First-principles data

* BaMg11Zn12Se24 (Pm): HSEsol unit-cell volume 1182 Å³, number of atoms in the cell 48
* ordered Cd₀.₅Hg₀.₅S (P-4m2): r²SCAN unit-cell volume 103.3 Å³, number of atoms in the cell 4, volume per atom 25.82 Å³